First-principles data

Calculations on Cl3 Nb1 Se1 (P2/c) with r²SCAN+rVV10 yield a net moment of 0.00 μB/formula unit. Calculations on La2In3Pb5 (Cmmm) with DFT-r2SCAN yield a net moment of 0.00 μB/formula unit.